First-principles data

DFT-r2SCAN gives Ba3ZnSb2O9 in P63/mmc, #194 (temp. 300 K) a cubic anharmonicity of the forces at classical thermal amplitudes as a percentage of the harmonic term of 16, a 4ph percentage of the scattering rate of heat-carrying modes of 21 and a wave-like tunneling share of κL in percent of 23.
DFT-r2SCAN predicts that ZrCuGeAs in P4/nmm, #129 has an interband part of Im ε(ω) at a photon energy of 0.5 eV of 50, an interband part of Im ε(ω) at a photon energy of 0.75 eV of 42, an interband part of Im ε(ω) at a photon energy of 1 eV of 46, an interband part of Im ε(ω) at a photon energy of 1.25 eV of 30, an interband part of Im ε(ω) at a photon energy of 1.5 eV of 25 and an interband part of Im ε(ω) at a photon energy of 2 eV of 26.
DFT-r2SCAN predicts that Zr3Pd4Bi2Sb2 in I-42m (at 300 K) has a frequency below which phonons contribute 50% of κL in 100 nm grains of 49 1/cm and a frequency below which phonons contribute 90% of κL in 100 nm grains of 108 1/cm.
r2SCAN+U+rVV10 shifted to the HSE06 gap gives KAg2CrCl6 in R3, #146 an ordinary-ray index of refraction at a wavelength of 589 nm of 1.96 and a refractive index along the c axis at 589 nm of 1.95.
WC predicts that PbCd4Te5 in Imm2, #44 (remark: doubtful: it includes the strain energy of another functional's geometry) has a formation energy of -0.3 eV/atom.
DFT-r2SCAN predicts that InP4N7 in Pmn21, #31 (temp. 300 K) has a κL along a in a single 100 nm grain of 4.1 W m-1 K-1, a b-axis lattice thermal conductivity of a single 100 nm grain of 7.0 W m-1 K-1 and a κL along c in a single 100 nm grain of 6.4 W m-1 K-1.
Experiment gives unstrained In2O3 (Ia-3) an electron mass of 0.3 m_e (crystalline). DFT-PBEsol gives In2O3 in C2/m (on the lattice of Sc2O3) a conduction-band effective mass of 0.18 mₑ.
MACE-MPA-0 (machine-learned potential) predicts that Mn5Co3PtNi in P4mm, #99 has a formation energy of -0.1 eV/atom.
r2SCAN+rVV10 with HSE06 band edges predicts that Ga incorporated on the Sn sublattice (GaSn) in 2H-stannic sulfide (in the growth environment that most promotes this defect) has a formation energy at the VBM for charge state +3 of -1.12 eV, a formation energy at the VBM for charge state +2 of -0.51 eV and a formation energy at the VBM for charge state -1 of 2.14 eV.
r2SCAN+rVV10 predicts that V2P4S13 in P-1, #2 has an energy above the convex hull of 0.0 meV/atom, a cohesive energy of the solid of 3.89 eV/atom and a crystallographic density Dx of 2.41 g/cc.
DFT-HSE06 gives CsAcSeTe in R3m, #160 (ε_[0001] = -2.4%, uniaxial) a lowest optical phonon frequency at Γ (imaginary shown as negative) of 49.33 1/cm.
r2SCAN+U+rVV10 gives CoCl2·H2O in Pna21, #33 an energy above the convex hull of 0.0 meV/atom and a crystallographic density Dx of 2.87 g/cc.